Simulation summary

Calculations on tolovkite (IrSbS) (P213, cubic) with derived from a search for surface states (r2SCAN) yield a fraction of the bulk semilocal band gap retained at the surface of 38 %.